Simulation summary

1. titanium monotelluride (TiTe) (space group P6₃/mmc): r²SCAN most intense Raman peak 120 cm⁻¹